Simulation summary

Formula  Space group  Functional  Remark  Result
MgZnCl4  Cmmm  SevenNet-l3i5 (machine-learned potential)  -  cell volume V 267.5 Å³; number of atoms in the cell 12
PbCaZrSnO6  F-43m  PBE  -  cell volume V (40 atoms) 562.8 Å³
orthorhombic barium disilicide  -  r²SCAN  -  cell volume V 707.5 Å³; number of atoms in the cell 24; volume per atom 29.48 Å³
CdI2-type rhodium ditelluride  -  PET-OMAD-S (machine-learned potential)  -  cell volume V 69.86 Å³; number of atoms in the cell 3; volume per atom 23.29 Å³
CuIn5Se8  F-43m  LDA  -  cell volume V 1358 Å³; number of atoms in the cell 56
corundum-type titanium sesquioxide  R-3c  PBEsol  -  cell volume V (hexagonal axes) 305.2 Å³; number of formula units Z 6
cubic tricopper arsenide  -  r²SCAN  -  cell volume V 876.8 Å³; number of formula units Z 16
chromium dihydride (CrH2)  Fm-3m  r²SCAN  not the ground state; doubtful  cell volume V 81.92 Å³; number of atoms in the cell 12; volume per atom 6.826 Å³
NiCuAl4  P4/mmm  SevenNet-l3i5 (machine-learned potential)  -  cell volume V 95.17 Å³; number of atoms in the cell 6; volume per atom 15.86 Å³
thallium vanadium sulfide (Tl3VS4)  I-43m  r2SCAN+rVV10  -  cell volume V 422.2 Å³; number of formula units Z 2
Si3GeSn2  I-4m2  r²SCAN  -  cell volume V 301.9 Å³; number of formula units Z 2
Al5P3Sb2  R3m  HISS+SOC  -  cell volume V (hexagonal axes) 706.4 Å³; number of formula units Z 3; volume per atom 23.55 Å³
RbTaBr6  R-3m  r²SCAN  -  cell volume V (hexagonal axes, 24 atoms) 838.2 Å³; volume per atom 34.93 Å³
LaZn3Al  I4mm  r²SCAN  -  cell volume V (Z = 2) 197.2 Å³
Hg2GeSiAs4  I-4  r2SCAN+rVV10  -  cell volume V 390.4 Å³; number of formula units Z 2
GaScAl2O6  R3  MACE-MPA-0 (machine-learned potential)  -  cell volume V (hexagonal axes) 294.3 Å³; number of formula units Z 3
Sr2Mg3Ga  R-3m  PBEsol  -  cell volume V (hexagonal axes, 18 atoms) 499.9 Å³; volume per atom 27.77 Å³
MoCu3  P63/mmc  MACE-MPA-0 (machine-learned potential)  -  cell volume V (Z = 2) 104.8 Å³; volume per atom 13.11 Å³
Sn4S5  I4/m  r²SCAN  -  cell volume V (18 atoms) 440.1 Å³; volume per atom 24.45 Å³
Rh2Ru  Immm  PET-OMAD-S (machine-learned potential)  -  cell volume V (6 atoms) 80.53 Å³
Mg2LiInS4  I-42m  r2SCAN+D4  -  cell volume V (Z = 2) 360.4 Å³
Al2TiS4  P3m1  r2SCAN+rVV10  -  cell volume V 1416 Å³; number of atoms in the cell 77; volume per atom 18.39 Å³
Ni5Sn  Cmmm  PBEsol  -  cell volume V (Z = 2) 140.7 Å³
V5W2Cr  I4/mmm  r²SCAN  -  cell volume V (16 atoms) 217.7 Å³